Simulation summary

DFT-r2SCAN predicts that Ir2CuSn4 in R-3m has an average Bader charge of Ir of -1.29 e, an average Bader charge of Cu of -0.06 e and an average Bader charge of Sn of 0.66 e.
DFT-r2SCAN gives NaCaGeO3(OH) in P21 an average Bader charge of Na of 0.88 e, an average Bader charge of Ca of 1.63 e, an average Bader charge of Ge of 2.41 e, an average Bader charge of O of -1.39 e and an average Bader charge of H of 0.62 e.
DFT-r2SCAN predicts that Pd2InS3 in P-3m1 has an average Bader charge of Pd of 0.31 e, an average Bader charge of In of 0.94 e and an average Bader charge of S of -0.52 e.
DFT-r2SCAN predicts that HfAu4Zn5 in P4/mmm has an average Bader charge of Hf of 1.05 e, an average Bader charge of Au of -0.66 e and an average Bader charge of Zn of 0.32 e.
DFT-r2SCAN gives MgTiAl2 in P4/mmm an average Bader charge of Mg of 1.52 e, an average Bader charge of Ti of 0.70 e and an average Bader charge of Al of -1.11 e.
DFT-r2SCAN gives Fe3Rh2Pd in P4/mmm an average Bader charge of Fe of 0.66 e, an average Bader charge of Rh of -0.69 e and an average Bader charge of Pd of -0.62 e.
r2SCAN+rVV10 predicts that C4H6CuN3 in I-42d has an average Bader charge of Cu of 0.66 e, an average Bader charge of C of 0.52 e, an average Bader charge of N of -1.00 e and an average Bader charge of H of 0.04 e.
DFT-r2SCAN predicts that YCoCuSi2 in I-4m2 has an average Bader charge of Y of 1.70 e, an average Bader charge of Co of -0.36 e, an average Bader charge of Cu of -0.40 e and an average Bader charge of Si of -0.47 e.
DFT-r2SCAN gives Zr2RhGa3 in Cm an average Bader charge of Zr of 1.49 e, an average Bader charge of Rh of -1.44 e and an average Bader charge of Ga of -0.52 e.
DFT-r2SCAN predicts that Pt4AuSe8 in F-43m has an average Bader charge of Pt of 0.17 e, an average Bader charge of Au of 0.01 e and an average Bader charge of Se of -0.09 e.
r2SCAN+rVV10 gives MgGaTe3 in P21/m an average Bader charge of Mg of 1.61 e, an average Bader charge of Ga of 0.68 e and an average Bader charge of Te of -0.76 e.
r2SCAN+U gives GaSnMoO6 in P42nm an average Bader charge of Ga of 2.05 e, an average Bader charge of Sn of 2.61 e, an average Bader charge of Mo of 2.72 e and an average Bader charge of O of -1.23 e.